At the DFT-PBEsol level, GaNi3 in Pm-3m shows a total magnetization of 0.77 μB per formula unit.
At the hybrid DFT (HSE06) level, Na2Cu2CrTe4 in C2/m (remark: other calculations of this phase find no net moment) shows a total magnetic moment per formula unit of 2.84 μB.
At the DFT-PBE level, Ti2MnSi2 in P4/mbm shows a total magnetic moment of 1.33 μB per formula unit.
According to DFT-PBE, Nb2Co3Ag in R-3m (remark: another spin order may be lower) has a net magnetic moment of 4.86 μB/formula unit.
At the DFT (r2SCAN) level, magnesium scandium sulfide in Imma shows a total magnetic moment per formula unit of 0.00 μB.
At the DFT-PBEsol level, TaNbW in Fmm2 shows a total magnetization of 0.00 μB per formula unit.
According to r2SCAN+rVV10, AuRu11O48 in P1 (remark: the magnetic order is undecided) has a total spin moment of 5.00 μB/formula unit.
At the r2SCAN+U level, Ba3CoMn2O9 in C2/m shows a total spin moment per formula unit of 0.00 μB.